Calculated properties

| crystal | space group | method | remark | result |
|---|---|---|---|---|
| Nb₃Rh₂Pt | P4/mmm, No. 123 | r2SCAN meta-GGA | - | elastic modulus c11 404 GPa; elastic modulus c12 134 GPa; elastic modulus c13 172 GPa; elastic modulus c33 408 GPa; elastic modulus c44 120 GPa; elastic modulus c66 31.7 GPa |
| Mg₂PdSi₂ | C2/m, No. 12 | r2SCAN meta-GGA | - | elastic modulus c44 25.1 GPa; elastic modulus c55 69.3 GPa; elastic modulus c66 28.3 GPa; elastic modulus c15 5.8 GPa; elastic modulus c25 13.7 GPa; elastic modulus c35 2.0 GPa |
| Co₅Rh | C2/m, No. 12 | r2SCAN meta-GGA | - | elastic modulus c11 315 GPa; elastic modulus c12 167 GPa; elastic modulus c13 151 GPa; elastic modulus c22 278 GPa; elastic modulus c23 179 GPa; elastic modulus c33 306 GPa |
| In3WO7 | P1 | r2SCAN+U | - | elastic modulus c44 85.2 GPa; elastic modulus c55 74.0 GPa; elastic modulus c66 76.5 GPa; elastic modulus c14 -1.0 GPa; elastic modulus c15 -1.0 GPa; elastic modulus c16 36.0 GPa |
| C12H12N2O4 | P-1 | r2SCAN+rVV10 | - | elastic modulus c45 5.8 GPa; elastic modulus c46 1.0 GPa; elastic modulus c56 0.8 GPa |
| K₂CoO₂ | P2₁/c, No. 14 | r2SCAN+U | - | elastic modulus c11 44.4 GPa; elastic modulus c12 28.8 GPa; elastic modulus c13 26.1 GPa; elastic modulus c22 57.0 GPa; elastic modulus c23 27.2 GPa; elastic modulus c33 59.5 GPa |
| KCr₃O₈ | C2/m, No. 12 | r2SCAN+U | - | elastic modulus c11 54.7 GPa; elastic modulus c12 27.4 GPa; elastic modulus c13 9.2 GPa; elastic modulus c22 140 GPa; elastic modulus c23 28.0 GPa; elastic modulus c33 47.3 GPa |
| Cs₅SiP₃ | Pnma, No. 62 | r2SCAN+rVV10 | - | elastic modulus c11 39.0 GPa; elastic modulus c12 16.4 GPa; elastic modulus c13 9.2 GPa; elastic modulus c22 33.3 GPa; elastic modulus c23 12.0 GPa; elastic modulus c33 26.7 GPa |
| Ba6As3O | Cmc21 | r2SCAN+rVV10 | - | elastic modulus c11 45.7 GPa; elastic modulus c12 16.8 GPa; elastic modulus c13 18.4 GPa; elastic modulus c22 46.2 GPa; elastic modulus c23 18.0 GPa; elastic modulus c33 55.4 GPa |
| filled skutterudite LaRu₄P₁₂ | - | r2SCAN meta-GGA | - | elastic modulus c11 317 GPa; elastic modulus c12 102 GPa; elastic modulus c44 113 GPa |
| Y₂Pt₄Ga₅ | Fmmm, No. 69 | r2SCAN meta-GGA | - | elastic modulus c44 47.3 GPa; elastic modulus c55 63.9 GPa; elastic modulus c66 57.7 GPa |
| Ca₂GeAs₂ | Cmc2₁, No. 36 | r2SCAN meta-GGA | elastically unstable | elastic modulus c11 102 GPa; elastic modulus c12 35.7 GPa; elastic modulus c13 20.8 GPa; elastic modulus c22 89.1 GPa; elastic modulus c23 28.3 GPa; elastic modulus c33 89.1 GPa |